DFT results

Task: estimate the PBEsol result for ordered TiPtSn0.5Si0.5 (P-4m2, #115).
Answer: mean linear expansion coefficient α at 300 K 6.893 ppm/°C, average Grüneisen parameter at 300 K 1.617, C_p at 300 K 69.30 J/(mol K) and entropy S at T = 298.15 K 88.89 J/(mol K)

Task: estimate the r²SCAN result for Mg3Ga2Al (Ibam).
Answer: energy above the convex hull 25 meV per atom, E_coh per atom 2.51 eV/atom, density of states at the Fermi level 0.27 per eV per atom, γ_band 3.90 mJ/(mol K²) and theoretical density 3.38 g/cm3

Q: What does r2SCAN+rVV10 give for Ba3Pd2Sb4 (C2/m, #12)?
A: The energy above the convex hull is 14 meV per atom, the E_coh per atom is 3.99 eV/atom, the density of states at the Fermi level is 0.38 per eV per atom, the γ_band is 8.01 mJ/(mol K²), the theoretical density is 6.57 g/cm3 and the SOC-corrected formation energy is -1.019 eV/atom.

Q: What does PET-MAD, harmonic, on a structure that the potential relaxed and DFT didn't give for BaSn2O5 (Cmmm, #65)?
A: The MLIP ratio of the top to the bottom of the first phonon gap (1 if gapless) is 1, the ZPE (MLIP) is 59.8 meV per atom and the harmonic lattice entropy at 298 K from ML force field phonons is 173.6 J/(mol K).

Task: estimate the PET-OMAD, anharmonic (SCPH), at 300 K, on a structure that the potential relaxed and DFT didn't result for HfZr2C2 (C2/m, #12) (temperature: 300).
Answer: SCPH atomic volume at 300 K using a machine learning interatomic potential 15.24 A^3/atom and MLP-based SCPH phonon entropy S_ph at 300 K 109.0 J/(mol K)

Task: estimate the r²SCAN result for Mg2Au3 (I4/mmm, #139).
Answer: energy above the convex hull 0.0 meV per atom, E_coh per atom 3.27 eV/atom, density of states at the Fermi level 0.25 per eV per atom, γ_band 2.90 mJ/(mol K²), theoretical density 12.14 g/cm3 and SOC-corrected formation energy -0.537 eV/atom

Task: estimate the r²SCAN result for FeRh14Zn (Amm2, #38).
Answer: energy above the convex hull 58 meV per atom, E_coh per atom 5.19 eV/atom, density of states at the Fermi level 1.18 per eV per atom, γ_band 44.3 mJ/(mol K²) and theoretical density 11.88 g/cm3

Q: What does r²SCAN give for ScCu4In (F-43m)?
A: The vib. entropy (50 K) is 16.8 J/(mol K), the vib. entropy (100 K) is 65.4 J/(mol K), the vib. entropy (200 K) is 147.0 J/(mol K), the vib. entropy (298 K) is 202.2 J/(mol K), the vib. entropy (600 K) is 303.6 J/(mol K) and the vib. entropy (1000 K) is 379.2 J/(mol K).

Q: What does r2SCAN+rVV10 give for Ti5Te8 (C2/m)?
A: The energy above the convex hull is 0.0 meV per atom, the E_coh per atom is 4.30 eV/atom, the density of states at the Fermi level is 0.37 per eV per atom, the γ_band is 11.3 mJ/(mol K²), the theoretical density is 6.26 g/cm3 and the SOC-corrected formation energy is -0.861 eV/atom.

Q: What does r²SCAN give for SrRh2Al10 (Cmcm, #63)?
A: The energy above the convex hull is 0.0 meV per atom, the E_coh per atom is 4.28 eV/atom, the density of states at the Fermi level is 0.15 per eV per atom, the γ_band is 4.7 mJ/(mol K²) and the theoretical density is 4.35 g/cm3.

Q: What does PBEsol give for cubic CsK2Sb?
A: The lowest zone-centre optic mode frequency (negative when imaginary) is 50.16 cm^-1, the mean linear expansion coefficient α at 300 K is 44.87 ppm/°C, the average Grüneisen parameter at 300 K is 1.823, the C_p at 300 K is 105.76 J/(mol K) and the entropy S at T = 298.15 K is 214.80 J/(mol K).

Q: What does r²SCAN give for PuPd5Al2 (I4/mmm, #139)?
A: The energy above the convex hull is 0.0 meV per atom, the E_coh per atom is 4.72 eV/atom, the density of states at the Fermi level is 0.27 per eV per atom, the γ_band is 5.04 mJ/(mol K²), the theoretical density is 10.71 g/cm3 and the SOC-corrected formation energy is -0.858 eV/atom.

Task: estimate the PBEsol+DMFT result for NbZr3N4 (Pmmm, #47) (on the lattice of HfZr3N4).
Answer: Sommerfeld coefficient 6.872 mJ/(mol K²)

Q: What does r²SCAN give for FeCo3Ir4 (I4/mmm, #139)?
A: The energy above the convex hull is 74 meV per atom, the E_coh per atom is 5.91 eV/atom, the density of states at the Fermi level is 0.95 per eV per atom, the γ_band is 18.00 mJ/(mol K²), the theoretical density is 16.24 g/cm3 and the SOC-corrected formation energy is 0.003 eV/atom.

Task: estimate the PBEsol+DMFT result for the (10-10) FeCo5 surface (P-62m, #189) (7.4 Å film).
Answer: Sommerfeld coefficient 151.92 mJ/(mol K²)

Q: What does r²SCAN give for Nb5VRu6 (Immm, #71)?
A: The energy above the convex hull is 2 meV per atom, the E_coh per atom is 6.53 eV/atom, the density of states at the Fermi level is 0.62 per eV per atom, the γ_band is 17.4 mJ/(mol K²) and the theoretical density is 10.12 g/cm3.

Q: What does r²SCAN give for NASICON-type AgTi2(PO4)3?
A: The constant-volume heat capacity (Cv, 50 K) is 58 J/(mol K), the constant-volume heat capacity (Cv, 100 K) is 126 J/(mol K), the constant-volume heat capacity (Cv, 200 K) is 232 J/(mol K), the constant-volume heat capacity (Cv, 298 K) is 297 J/(mol K), the constant-volume heat capacity (Cv, 600 K) is 389 J/(mol K) and the constant-volume heat capacity (Cv, 1000 K) is 425 J/(mol K).

Q: What does r2SCAN+rVV10 give for Ba2GeSb4S10 (P42/mbc, #135)?
A: The constant-volume heat capacity (Cv, 50 K) is 144 J/(mol K), the constant-volume heat capacity (Cv, 100 K) is 264 J/(mol K), the constant-volume heat capacity (Cv, 200 K) is 362 J/(mol K), the constant-volume heat capacity (Cv, 298 K) is 393 J/(mol K), the constant-volume heat capacity (Cv, 600 K) is 416 J/(mol K) and the constant-volume heat capacity (Cv, 1000 K) is 422 J/(mol K).

Task: estimate the r²SCAN result for Ca2Mg2Pd15 (R-3m, #166).
Answer: energy above the convex hull 69 meV per atom, E_coh per atom 4.02 eV/atom, density of states at the Fermi level 0.94 per eV per atom, γ_band 42.0 mJ/(mol K²) and theoretical density 8.81 g/cm3

Q: What does r²SCAN give for Zr2ZnN (P63/mmc, #194)?
A: The energy above the convex hull is 113 meV per atom, the E_coh per atom is 5.47 eV/atom, the density of states at the Fermi level is 0.38 per eV per atom, the γ_band is 3.64 mJ/(mol K²) and the theoretical density is 6.67 g/cm3.

Task: estimate the r²SCAN result for non-crystalline Fe-P-W (17 at.% P and 5 at.% W, balance Fe) (remark: a learned potential made the glass).
Answer: phonon contribution to the entropy at 300 K 3.55 k_B per atom and vibrational zero-point energy 38.5 meV per atom

Q: What does r²SCAN give for Pd3AgZn (C2/m, #12)?
A: The energy above the convex hull is 16 meV per atom, the E_coh per atom is 3.63 eV/atom, the density of states at the Fermi level is 0.32 per eV per atom, the γ_band is 3.80 mJ/(mol K²) and the theoretical density is 10.9 g/cm3.

Task: estimate the PBEsol+DMFT result for NbPt2 (Immm, #71).
Answer: Sommerfeld coefficient 4.005 mJ/(mol K²)

Task: estimate the r²SCAN result for Sc3MgC (P63/mmc, #194).
Answer: energy above the convex hull 67 meV per atom, E_coh per atom 4.61 eV/atom, density of states at the Fermi level 0.38 per eV per atom, γ_band 4.50 mJ/(mol K²) and theoretical density 2.73 g/cm3